Computed values

r2SCAN+rVV10 with HSE06 band edges predicts that MgTe2(100) [Pa-3] on HfZrO4(001) [P21] [ferroelectric hafnia (100)] has a valence band step from HfZrO4 to MgTe2 of 3.50 eV and a conduction band step from HfZrO4 to MgTe2 of -0.482 eV.
r2SCAN+rVV10 with HSE06 band edges predicts that P-1 Te3SeO8(001) on Pnma SnSe(100) has a valence band step from SnSe to Te3SeO8 of -2.10 eV and a conduction band step from SnSe to Te3SeO8 of 0.830 eV.
r2SCAN+rVV10 with HSE06 band edges gives ZnS(10-10) [P63mc] [4H polytype] on BaSe3(100) [P-421m] a valence band step from BaSe3 to ZnS of -0.754 eV and a conduction band step from BaSe3 to ZnS of 0.830 eV.
r2SCAN+rVV10 with HSE06 band edges predicts that CaH2(011) [Pnma] on AgCl(100) [Fm-3m] has a valence band step from AgCl to CaH2 of 0.01 eV and a conduction band step from AgCl to CaH2 of 1.78 eV.
r2SCAN+rVV10 with HSE06 band edges gives LiOH(001) [P4/nmm] on HfO2(001) [P42/nmc] a valence band step from HfO2 to LiOH of -0.52 eV and a conduction band step from HfO2 to LiOH of -0.64 eV.
r2SCAN+rVV10 with HSE06 band edges gives InGaO3(0001) [P63/mmc] on Bi2Al4O9(100) [Pbam] a valence band step from Bi2Al4O9 to InGaO3 of -1.80 eV and a conduction band step from Bi2Al4O9 to InGaO3 of -2.36 eV.
r2SCAN+rVV10 with HSE06 band edges predicts that R-3m SrCN2(01-12) on P63mc GaN(11-20) has a valence band step from GaN to SrCN2 of -0.31 eV and a conduction band step from GaN to SrCN2 of 0.90 eV.
r2SCAN+rVV10 with HSE06 band edges predicts that CuAlO2(01-12) [R-3m] on InN(11-20) [P63mc] has a valence band step from InN to CuAlO2 of 0.346 eV and a conduction band step from InN to CuAlO2 of 3.16 eV.
r2SCAN+rVV10 with HSE06 band edges predicts that SnO2(110) [P42/mnm] on Pb3O4(100) [Pbam] has a valence band step from Pb3O4 to SnO2 of -1.57 eV and a conduction band step from Pb3O4 to SnO2 of -0.459 eV.
r2SCAN+rVV10 with HSE06 band edges gives MgGeP2(100) [I-42d] on K3Sb(0001) [P63/mmc] a valence band step from K3Sb to MgGeP2 of -0.466 eV and a conduction band step from K3Sb to MgGeP2 of 0.750 eV.
r2SCAN+rVV10 with HSE06 band edges predicts that Mg2Sn(111) [Fm-3m] on LaSeF(0001) [P63/mmc] has a valence band step from LaSeF to Mg2Sn of 1.67 eV and a conduction band step from LaSeF to Mg2Sn of -0.74 eV.
r2SCAN+rVV10 with HSE06 band edges predicts that Cu2O(111) [Pn-3m] on AlGaN2(010) [Pmc21] [wurtzite (10-10)] has a valence band step from AlGaN2 to Cu2O of 1.28 eV and a conduction band step from AlGaN2 to Cu2O of -1.15 eV.